Calculated properties

Crystal & Space group & Theory & Calculated VBM–CBM gap [eV] \\
\hline
trigonal Sr$_{10}$As$_6$O$_{24}$S & P-3, No. 147 & HSE06 hybrid DFT & 4.18 \\